Simulation summary

formula & symmetry & system & theory & remark & result \\
\hline
a-Hf$_{12.5}$Al$_{25}$O$_{62.5}$ & - & Sb-for-Hf substitution (Sb$_\text{Hf}$), site average & HSE06 & this method failed its lab check; a learned potential made the glass & (+/0) thermodynamic transition level above the valence band edge 3.18 eV; (+/0) thermodynamic transition level below the conduction band edge 2.55 eV; (0/-) thermodynamic transition level above the valence band edge 2.54 eV; (0/-) thermodynamic transition level below the conduction band edge 3.19 eV; (+/-) thermodynamic transition level above the valence band edge 2.86 eV; (+/-) thermodynamic transition level below the conduction band edge 2.87 eV \\
Rh$_6$NbZr & P6$_3$/mmc, No. 194 & - & r2SCAN & - & C$_{abs}$/V of a small sphere in water (400–700 nm) 7.8 μm²/μm³; C$_{abs}$/V of a small sphere in water (700–1350 nm) 4.2 μm²/μm³ \\